RbWO(P2O7) (P21/c) | r2SCAN+U | net magnetic moment μ 0.08 μB/atom
yttrium chromium zinc carbide Y<sub>2</sub>Cr<sub>4</sub>Zn<sub>3</sub>C<sub>3</sub> (C2/c, monoclinic) | r²SCAN | net magnetic moment μ 0.00 μB/atom
manganese silver arsenide Mn<sub>3</sub>AgAs (P-4m2, tetragonal) | r2SCAN+SOC | net magnetic moment μ 0.00 μB/atom
rubidium neptunium plutonium sulfide Rb<sub>3</sub>NpPu<sub>3</sub>S<sub>8</sub> (R-3m, rhombohedral) | r2SCAN+rVV10 | net magnetic moment μ 1.20 μB/atom
Na2CuInF7 (Pnma) | r2SCAN+U | net magnetic moment μ 0.00 μB/atom
magnesium titanium oxide MgTi<sub>4</sub>O<sub>8</sub> (F-43m, cubic) | GGA-PBEsol | net magnetic moment μ 0.00 μB/atom
niobium nickel arsenide NbNiAs (Pnma, orthorhombic) | GGA-PBEsol | net magnetic moment μ 0.00 μB/atom
calcium copper aluminum arsenide CaCuAl<sub>4</sub>As<sub>2</sub> (R-3m, rhombohedral) | r²SCAN | net magnetic moment μ 0.00 μB/atom